S2 Se6 Sn1 Ti1 Zr2 (space group Cm), 1/1 SL | rVV10 | formation enthalpy -1.04 eV per atom